Hg2PdF6 in P42/mnm / r2SCAN meta-GGA / θCW: -27 K
Zr6C2B in P-31m / optB88-vdW / average volume per atom: 17.7 Å3/atom
Ag5In in P-62m / r2SCAN meta-GGA / average volume per atom: 17.9 Å3/atom
Heusler Pd2HfAl in Fm-3m / r2SCAN meta-GGA / ε″ (interband, 3 eV): 8.5 / ε″ (interband, 5 eV): 10
HfTi3C2N2 in P4mm, V substituting for Ti (site 1 of 3), 1 in 12 / SevenNet-0 (machine-learned potential) / ΔE_sub: 1.66 eV
ErNb6Sn5 in R-3m, 119Sn Mössbauer spectrum / r2SCAN meta-GGA / mean IS (vs. CaSnO3 or SnO2): 1.73 mm/s
SrZn2Al6 in P4/mmm / r2SCAN meta-GGA / ε″ (interband, 0.5 eV): 76 / ε″ (interband, 0.75 eV): 56 / ε″ (interband, 1 eV): 43 / ε″ (interband, 1.25 eV): 36 / ε″ (interband, 1.5 eV): 48 / ε″ (interband, 2 eV): 42
Rb2Ac2PaSe6 in C2/m / r2SCAN+rVV10 / unsigned on-site spin magnetic moment (Pa, w/ SOC): 0.89 Bohr magnetons / net μ_spin (SOC): 0.93 μB per formula unit
Rb3Sc2NpS6 in C2/m / r2SCAN+rVV10 shifted to the HSE06 gap / long-wavelength index of refraction: 2.29 / optical dielectric constant: 5.25 / real part of the complex refractive index at 589 nm: 2.63 / long-wavelength birefringence: 0.276 / double refraction for 589 nm light: 0.685 / direct-transition absorption onset at α = 1 × 10⁴ cm⁻¹: 1.82 eV
CrRh5Zn4 in P4/mmm / r2SCAN meta-GGA / ρλ along the worst axis: 15.7 ×10⁻¹⁶ Ω m²
beta-KrF2 in P42/mnm, at 1 GPa / rev-vdW-DF2 (remark: doubtful) / electron band mass: 1.02 m_0
NaBa4Al2B8O18Cl3 in P42nm / r2SCAN meta-GGA / bulk modulus divided by modulus of rigidity: 1.67 / longitudinal acoustic velocity: 5.53 km/s / shear wave velocity: 3.19 km/s / average speed of sound: 3.55 km/s / TD: 438 K / κph,min: 1.1 W m⁻¹ K⁻¹